- Ba2Mg16Zn (space group R3m): r2SCAN energy above hull 28 meV/atom, cohesive energy 1.79 eV/atom, states at Fermi level 0.49 per eV per atom, unenhanced Sommerfeld coefficient 22.0 mJ/(mol K²), density 2.44 g/cm³
- Ni2RhSn4 (space group R-3m): r2SCAN energy above hull 52 meV/atom, cohesive energy 4.21 eV/atom, states at Fermi level 0.37 per eV per atom, unenhanced Sommerfeld coefficient 6.02 mJ/(mol K²), density 8.76 g/cm³, formation energy with spin-orbit coupling -0.239 eV/atom
- La4AuIn (space group P21/m): r2SCAN energy above hull 37 meV/atom, cohesive energy 4.12 eV/atom, states at Fermi level 1.01 per eV per atom, unenhanced Sommerfeld coefficient 14.22 mJ/(mol K²), density 7.58 g/cm³, formation energy with spin-orbit coupling -0.538 eV/atom
- Y11Ir4Zn9 (space group Cmmm): r2SCAN energy above hull 64 meV/atom, cohesive energy 4.18 eV/atom, states at Fermi level 0.51 per eV per atom, unenhanced Sommerfeld coefficient 29.0 mJ/(mol K²), density 7.47 g/cm³, formation energy with spin-orbit coupling -0.546 eV/atom